HfRuCuSi₂ (space group I-4m2, tetragonal), +0.75% biaxial strain parallel to (001) | DFT (PBEsol) | wavenumber of the lowest-lying optical phonon at the Brillouin zone centre (negative if imaginary) 115.8 cm-1
3R-TaS2 (space group R3m), +2% biaxial strain in the (0001) plane | HSE06+D3(BJ) | wavenumber of the lowest-lying optical phonon at the Brillouin zone centre (negative if imaginary) 239.2 cm-1
BaAl₂SiSn (space group P3m1, trigonal) | DFT (PBEsol) | wavenumber of the lowest-lying optical phonon at the Brillouin zone centre (negative if imaginary) 45.68 cm-1
La₂Al₃Si (space group Pmm2, orthorhombic) | hybrid DFT (HSE06) | wavenumber of the lowest-lying optical phonon at the Brillouin zone centre (negative if imaginary) 106.1 cm-1